DFT (PBEsol) predicts that Lu2Ba2O5 [P4/mmm] has a lowest optical phonon at the zone centre (negative if imaginary) of -34.19 cm⁻¹, a mean electronic relative permittivity of 4.445, a long-wavelength refractive index (mean over directions) of 2.108 and a birefringence (extraordinary less ordinary index) of 0.033.

r²SCAN+rVV10 gives InYS3 [Ama2] a gap slope with pressure of -83.9 meV/GPa, a theoretical gap slope with log volume of 1.63 eV, a theoretical least direct gap slope with log volume of 1.59 eV and a hydrostatic bulk modulus of 19.4 GPa.

r2SCAN meta-GGA gives Ga5Rh2Co2Li2 [R-3m] a formation energy of -0.43 eV per atom.

r2SCAN meta-GGA predicts that In12V3TcO28 [Imm2] has a largest atomic moment of 0.82 μB, a magnetisation of 0.00 T and a lead of parallel spins over the best other order of -7 meV per magnetic atom.

r2SCAN meta-GGA predicts that Cu5Au6Al [P2/m] has an absorption of a small sphere in water (400 to 700 nm) of 28 μm²/μm³ and an absorption of a small sphere in water (700 to 1350 nm) of 1.6 μm²/μm³.

r²SCAN+rVV10 with HSE06 band edges gives R-3m Sb2Te3(0001) on P-3m1 Pd3P2S8(0001) a valence offset (film less substrate) of 2.03 eV and a conduction offset (film less substrate) of -0.282 eV.

r2SCAN meta-GGA gives Ca4TeSI2 [P2/m] (on the lattice of Ba4TeSI2) (remark: without LO-TO splitting) a highest zone-center phonon of 192 cm⁻¹.

DFT (PBEsol) gives Al2YLaO6 [P4/mmm] (2 + 2 superlattice) an electron effective mass of 0.50 electron masses.